{"compound": "Mn16TiSi15O48", "space_group": "P1", "method": "PBE0", "unit-cell volume (80 atoms) [Å³]": 932.8, "volume per atom [Å³]": 11.66}
{"compound": "Ca2Mn2P2N", "space_group": "C2/m", "method": "MACE-MPA-0 (machine-learned potential)", "unit-cell volume [Å³]": 223.1, "number of formula units Z": 2}
{"compound": "cerium dicarbide", "space_group": "I4/mmm", "method": "HISS", "unit-cell volume [Å³]": 84.75, "number of atoms in the cell": 6}
{"compound": "aluminium oxide", "space_group": "R-3", "method": "PET-OMAD-S (machine-learned potential)", "unit-cell volume (hexagonal axes, 30 atoms) [Å³]": 270.7}
{"compound": "CaCu2In", "space_group": "Fm-3m", "method": "DFT-PBEsol", "unit-cell volume (Z = 4) [Å³]": 284.9, "volume per atom [Å³]": 17.81}
{"compound": "Zr2VFe3", "space_group": "P6_3/mmc", "method": "DFT-PBEsol", "unit-cell volume (12 atoms) [Å³]": 168.8}
{"compound": "BaCu2Ga2", "space_group": "I4/mmm", "method": "DFT-PBEsol", "unit-cell volume [Å³]": 198.4, "number of atoms in the cell": 10}
{"compound": "CaMn3Ge", "space_group": "I4/mmm", "method": "DFT-r2SCAN", "unit-cell volume [Å³]": 3019, "number of formula units Z": 32}
{"compound": "NaMn2AsO6", "space_group": "R3", "method": "DFT-r2SCAN", "unit-cell volume (hexagonal axes) [Å³]": 313.2, "number of formula units Z": 3}
{"compound": "TiPtAu", "space_group": "I4mm", "method": "SevenNet-0 (machine-learned potential)", "unit-cell volume [Å³]": 98.61, "number of atoms in the cell": 6, "volume per atom [Å³]": 16.44}
{"compound": "Pb6SSeTe4", "space_group": "Cm", "method": "DFT-HSE06", "unit-cell volume [Å³]": 781.3, "number of atoms in the cell": 24}
{"compound": "In5GaAs2Bi4", "space_group": "C2", "method": "GAM", "unit-cell volume [Å³]": 912.5, "number of formula units Z": 2}
{"compound": "ThNiSi3", "space_group": "I4mm", "method": "DFT-r2SCAN", "unit-cell volume [Å³]": 164.5, "number of atoms in the cell": 10, "volume per atom [Å³]": 16.45}
{"compound": "La2NiSi", "space_group": "Amm2", "method": "DFT-r2SCAN", "unit-cell volume [Å³]": 193.5, "number of atoms in the cell": 8}
{"compound": "GeC3", "space_group": "Pmm2", "method": "GFN1-xTB (tight binding)", "remark": "doubtful: it relaxed to a cell whose proportions differ from the given one's by over 8%", "unit-cell volume [Å³]": 103.7, "number of formula units Z": 2, "volume per atom [Å³]": 12.97}
{"compound": "PrPtSi", "space_group": "I41md", "method": "DFT-r2SCAN", "unit-cell volume (Z = 4) [Å³]": 260.0, "volume per atom [Å³]": 21.67}